{"formula": "Al4Ga3P6Sb", "sg": "R3m, no. 160", "xc": "DFT-PBEsol", "calculated band gap [eV]": 0.00}
{"formula": "As5Ga4In2P", "sg": "Pmm2, no. 25", "case": "-3.6% axial strain in the [001] direction", "xc": "evGW0@PBEsol", "calculated band gap [eV]": 0.90}
{"formula": "AlFe4Ta", "sg": "F-43m, no. 216", "xc": "DFT-HSE06", "calculated band gap [eV]": 0.00}
{"formula": "arsenic(II) sulfide", "sg": "Cmc2_1, no. 36", "experiment": "AsS (realgar, P21/c): band gap = 2.5 eV", "xc": "HSE06+D3(BJ)", "calculated band gap [eV]": 0.00}
{"formula": "RbNaCdTe2", "sg": "I-4m2", "xc": "DFT-HSE06", "calculated band gap [eV]": 1.86}
{"formula": "MgMoTeO6", "sg": "P21212", "xc": "DFT-HSE06", "calculated band gap [eV]": 4.19}
{"formula": "Ca2BiBr", "sg": "R-3m", "xc": "DFT-HSE06", "calculated band gap [eV]": 1.15}
{"formula": "BeNaP(11-20) surface", "sg": "P-6m2, no. 187", "case": "thickness t = 14.6 Å", "xc": "DFT-HSE06", "calculated band gap [eV]": 1.15}
{"formula": "CoCu10Ni", "sg": "C2/m, no. 12", "xc": "r2SCAN+rVV10", "calculated band gap [eV]": 0.00}
{"formula": "AgAsMoO6", "sg": "P2_12_12_1, no. 19", "xc": "DFT-HSE06", "calculated band gap [eV]": 3.37}
{"formula": "CuRuZr4", "sg": "Cmmm, no. 65", "case": "biaxially strained by -1% in the (100) plane", "xc": "HISS", "calculated band gap [eV]": 0.00}
{"formula": "Nb6PtTa5", "sg": "Immm, no. 71", "xc": "DFT-r2SCAN", "calculated band gap [eV]": 0.00}
{"formula": "AlCrMn(100) surface", "sg": "I4mm, no. 107", "case": "thickness t = 4.2 Å", "xc": "DFT-PBEsol", "remark": "doubtful", "calculated band gap [eV]": 0.00}
{"formula": "AgGa2Zn5", "sg": "I4/mmm, no. 139", "xc": "HSE03", "calculated band gap [eV]": 0.00}
{"formula": "CdTe3", "sg": "C2/c, no. 15", "xc": "DFT-HSE06", "calculated band gap [eV]": 0.43}
{"formula": "Cu2F6Sr", "sg": "C2/c, no. 15", "xc": "DFT-r2SCAN", "calculated band gap [eV]": 1.46}